Computed values

* potassium tritelluride (K2Te3) in Pnma, K monovacancy (V_K), in the growth that favours it most: r2SCAN+rVV10 with HSE06 band edges (remark: further charges may be stable) defect formation energy E^f for a mid-gap Fermi level 0.54 eV
* MgCd3Se4 in P-43m, Se vacancy, in the growth that favours it most: r2SCAN+rVV10 with HSE06 band edges defect formation energy E^f for a mid-gap Fermi level 1.55 eV
* SrMg2Bi2 in P-3m1, Li at the Mg position (Li_Mg), in the growth that favours it most: r2SCAN+rVV10 with HSE06 band edges defect formation energy E^f for a mid-gap Fermi level -0.05 eV
* C14H12Ag2N8S2 in Aea2, H monovacancy (V_H), site 8b at 0.06 0.33 0.52, in equilibrium with the phases into which the crystal would decompose: r2SCAN+rVV10 with HSE06 band edges (remark: further charges may be stable) defect formation energy E^f for a mid-gap Fermi level 0.86 eV
* tricalcium aluminate (Ca3Al2O6) in I4/mmm, native Ca interstitial (Ca_i), in the growth that favours it most: r2SCAN with HSE06 band edges (remark: further charges may be stable) defect formation energy E^f for a mid-gap Fermi level 2.74 eV
* Al2SiTe in I-42d, Ti at the Al position (Ti_Al), in the growth that favours it most: r2SCAN+rVV10 with HSE06 band edges defect formation energy E^f for a mid-gap Fermi level 2.75 eV
* La4Si2O7Se3 in I41/amd, Al at the Si position (Al_Si), in the growth that favours it most: r2SCAN with HSE06 band edges (remark: further charges may be stable) defect formation energy E^f for a mid-gap Fermi level -0.18 eV
* scheelite-type lanthanum arsenate, As monovacancy (V_As), in the growth that favours it most: r2SCAN with HSE06 band edges (remark: further charges may be stable) defect formation energy E^f for a mid-gap Fermi level 5.67 eV